Calculated properties

CdO₄SnZn (P2/m, monoclinic) | mBJ | onset of strong absorption (10 per μm) 4.198 eV | reflectance at 589 nm 9.334 % | refractive index at 589 nm 1.880 | extinction coefficient at 589 nm 0.000 | refractive index at 193 nm 1.988 | extinction coefficient at 193 nm 0.395
PdPtS₆Si₂ (Cm, monoclinic) | rev-vdW-DF2 | onset of strong absorption (10 per μm) 2.088 eV | reflectance at 589 nm 32.12 % | refractive index at 589 nm 3.544 | extinction coefficient at 589 nm 0.485 | refractive index at 193 nm 2.147 | extinction coefficient at 193 nm 1.762